First-principles data

With r²SCAN with HSE06 band edges, we obtain for a S monovacancy (VS) in CuBSeS [Cc] (growth conditions most conducive to defect formation) a defect formation energy of the +2 charge state for EF at the valence band edge of 1.93 eV, a defect formation energy of the +1 charge state for EF at the valence band edge of 2.93 eV, a defect formation energy of the 0 charge state for EF at the valence band edge of 2.41 eV, a defect formation energy of the -1 charge state for EF at the valence band edge of 3.62 eV and a defect formation energy of the -2 charge state for EF at the valence band edge of 5.48 eV. With r²SCAN+rVV10 with HSE06 band edges, we obtain for Se vacancy in MgHg2Se3 [Imm2] (site 4d at 0 0.16 0.25, in the growth that favours it most) (remark: further charges may be stable) a defect formation energy of the +2 charge state for EF at the valence band edge of 0.01 eV and a defect formation energy of the 0 charge state for EF at the valence band edge of 1.44 eV. Calculations on a Ca substitutional on Dy (CaDy) in hexagonal dysprosia (growth conditions most conducive to defect formation) with r²SCAN with HSE06 band edges yield a defect formation energy of the +1 charge state for EF at the valence band edge of 1.14 eV, a defect formation energy of the 0 charge state for EF at the valence band edge of 1.55 eV and a defect formation energy of the -1 charge state for EF at the valence band edge of 2.30 eV. With r²SCAN with HSE06 band edges, we obtain for Mn on Zr's site in Zr3TiO8 [I-42m] (site 4d at 0 0.5 0.25, in the growth that favours it most) a defect formation energy of the +1 charge state for EF at the valence band edge of -0.34 eV, a defect formation energy of the -1 charge state for EF at the valence band edge of 3.50 eV and a defect formation energy of the -2 charge state for EF at the valence band edge of 6.37 eV. Calculations on Ca vacancy in SrCaO2 [I41/amd] (in the growth that favours it most) with r²SCAN with HSE06 band edges yield a defect formation energy of the +2 charge state for EF at the valence band edge of 3.20 eV, a defect formation energy of the -1 charge state for EF at the valence band edge of 3.90 eV and a defect formation energy of the -2 charge state for EF at the valence band edge of 5.22 eV. Calculations on a Cu monovacancy (VCu) in BaCuScS3 [Cmcm] (growth conditions most conducive to defect formation) with r²SCAN with HSE06 band edges yield a defect formation energy of the +1 charge state for EF at the valence band edge of 1.35 eV, a defect formation energy of the 0 charge state for EF at the valence band edge of 0.80 eV and a defect formation energy of the -1 charge state for EF at the valence band edge of 0.83 eV. With r²SCAN with HSE06 band edges, we obtain for interstitial H in KIO4 [I41/a] (in equilibrium with the phases into which the crystal would decompose) a defect formation energy of the +1 charge state for EF at the valence band edge of -1.57 eV, a defect formation energy of the 0 charge state for EF at the valence band edge of 1.22 eV and a defect formation energy of the -1 charge state for EF at the valence band edge of 4.06 eV. With r²SCAN+rVV10 with HSE06 band edges, we obtain for a Nd substitutional on Cd (NdCd) in ordered Cd0.5Zn0.5Se [R3m] (growth conditions most conducive to defect formation) a defect formation energy of the +1 charge state for EF at the valence band edge of 0.23 eV and a defect formation energy of the 0 charge state for EF at the valence band edge of 1.94 eV.